First-principles data

SmMn(SeO3)2Cl (No. 2) / r2SCAN+U / effective density of valence states at 300 K 4.2e+20 per cm³ / distance to the next valence band of its spin 0.00 eV / distance to the valence top of the other spin 0.92 eV